First-principles data

r²SCAN gives GeSrZn [P6$_{3}$/mmc] a unit cell volume of 442.8 Å³, a number of atoms in the cell of 18 and a volume per atom of 24.60 Å³.
HSE predicts that Ca2ScOsO6 [P21/c] (remark: not the ground state) has a unit cell volume (20 atoms) of 237.8 Å³.
rev-vdW-DF2 gives melilite-type strontium magnesium disilicate a unit cell volume of 334.3 Å³ and a number of atoms in the cell of 24.
HISS predicts that Ru$_{2}$Si$_{2}$Zr [I4/mmm] has a cell volume of 151.6 Å³ and a number of atoms in the cell of 10.
r²SCAN gives AsMnNa [P4/nmm] a volume of the conventional unit cell (Z = 2) of 122.9 Å³.
GGA-PBEsol gives tin dioxide (SnO$_{2}$) [P3$_{1}$21] a unit cell volume (9 atoms) of 148.0 Å³.
GGA-PBE gives ilmenite NaSbO3 [R-3] a volume of the conventional unit cell (hexagonal axes) of 420.6 Å³ and a number of atoms in the cell of 30.
r²SCAN predicts that thallium monosulfide (TlS) [Fm$\bar{3}$m] has a volume of the conventional unit cell (Z = 4) of 194.6 Å³ and a volume per atom of 24.32 Å³.
LDA predicts that AuCs$_{4}$P$_{2}$Rb [R$\bar{3}$m] has a unit cell volume (hexagonal axes, 24 atoms) of 803.2 Å³ and a volume per atom of 33.47 Å³.
rVV10 predicts that In$_{3}$U [Pm$\bar{3}$m] (remark: not the ground state) has a unit cell volume (4 atoms) of 103.0 Å³.
HSE gives La2Ni3Pd3Au [Cm] a volume of the unit cell of 312.5 Å³, a number of formula units Z of 2 and a volume per atom of 17.36 Å³.
GGA-PBEsol gives Br$_{6}$K$_{2}$LaRb [R3] a unit cell volume (hexagonal axes, 30 atoms) of 1216 Å³.